When BeClN3 (Pnma, No. 62) is calculated with r2SCAN+rVV10, the net magnetic moment μ is 0.0 μ_B/atom.